First-principles data

DFT-r2SCAN gives SrTiSi2O7 (#63) a depth of the in-gap state of the self-trapped hole of 2.10 eV and a hole self-trapping energy of 0.815 eV.

r2SCAN+rVV10 gives Bi6MoO12 (#148) a depth of the in-gap state of the self-trapped hole of 0.98 eV and a hole self-trapping energy of 0.24 eV.

DFT-r2SCAN predicts that ScSbO4 (#14) has a depth of the in-gap state of the self-trapped hole of 1.86 eV and a hole self-trapping energy of 0.744 eV.